Simulation summary

Q: What does DFT-r2SCAN give for RuRh2Ga4 (I4/mmm)?
A: The electric field gradient Vzz at Ga is 9.24 ×10²¹ V/m², the gallium electric field gradient (EFG) asymmetry parameter is 0.41, the magnitude of the Ga quadrupole coupling constant is 38.2 MHz and the highest Ga NQR frequency is 19.6 MHz.